Simulation summary

Nb4CoPt3Al4 (space group Pm) by r²SCAN => volume of the conventional unit cell (12 atoms) 185.4 Å³
CsCl-type thallous chloride by PBE0 => volume of the conventional unit cell (Z = 1) 58.22 Å³
thallium arsenic selenide (space group R3m) by r2SCAN+rVV10 => volume of the conventional unit cell (hexagonal axes) 604.0 Å³, number of atoms in the cell 21, volume per atom 28.76 Å³
Zn6SSe5 (space group Cm) by PET-OMat-S (machine-learned potential) => volume of the conventional unit cell (24 atoms) 552.5 Å³
columbium (space group P-1) by r²SCAN => volume of the conventional unit cell (12 atoms) 222.6 Å³
Gd2C (space group R-3m) by vdW-DF-cx+U => volume of the conventional unit cell (hexagonal axes, 9 atoms) 206.6 Å³
BeCdGeO4 (space group I-4) by r²SCAN => volume of the conventional unit cell 169.1 Å³, number of atoms in the cell 14, volume per atom 12.08 Å³
TaNbN2 (space group P-6m2) by AM05 => volume of the conventional unit cell 42.50 Å³, number of formula units Z 1, volume per atom 10.63 Å³
GdRh2Si2 (space group I4/mmm) by r2SCAN0 => volume of the conventional unit cell 161.6 Å³, number of atoms in the cell 10
NbTi2CN2 (space group Amm2) by SevenNet-0 (machine-learned potential) => volume of the conventional unit cell (Z = 2) 126.8 Å³
CaCd2 (space group I4/mmm) by PBEsol => volume of the conventional unit cell (6 atoms) 146.2 Å³, volume per atom 24.36 Å³
Ta3SeIBr6 (space group P3m1) by r2SCAN+rVV10 => volume of the conventional unit cell (11 atoms) 290.5 Å³, volume per atom 26.41 Å³
ZnSiS3 (space group P42/mnm) by r²SCAN => volume of the conventional unit cell (Z = 4) 443.0 Å³, volume per atom 22.15 Å³
YSeCl (space group Pmmn) by vdW-DF-C09 => volume of the conventional unit cell 165.4 Å³, number of formula units Z 2, volume per atom 27.57 Å³
SrCu2GeSi (space group I4mm) by PET-OMat-S (machine-learned potential) => volume of the conventional unit cell 181.0 Å³, number of atoms in the cell 10, volume per atom 18.10 Å³
lutetium oxide fluoride (space group R-3m) by r²SCAN => volume of the conventional unit cell (hexagonal axes) 222.8 Å³, number of formula units Z 6
NaInO2 (space group R-3m) by r2SCAN+rVV10 => volume of the conventional unit cell (hexagonal axes, Z = 3) 146.6 Å³
Bi2Mg4O9 (space group P-3c1) by r²SCAN => volume of the conventional unit cell 344.4 Å³, number of formula units Z 2
indium monobismuthide (space group C2/m) by PBEsol => volume of the conventional unit cell 115.9 Å³, number of formula units Z 2
InGaPSb (space group P2221) by MACE-MPA-0 (machine-learned potential) => volume of the conventional unit cell 224.3 Å³, number of formula units Z 2
MgScZr (space group P4/nmm) by r2SCAN+rVV10 => volume of the conventional unit cell (6 atoms) 139.2 Å³, volume per atom 23.19 Å³
LuHSe (space group P-6m2) by r²SCAN => volume of the conventional unit cell (3 atoms) 46.68 Å³, volume per atom 15.56 Å³
HfCoH6 (space group C2/c) by r²SCAN => volume of the conventional unit cell (32 atoms) 207.7 Å³, volume per atom 6.490 Å³
Mn4CoCuGa2 (space group Pmn21) by r²SCAN => volume of the conventional unit cell 215.7 Å³, number of atoms in the cell 16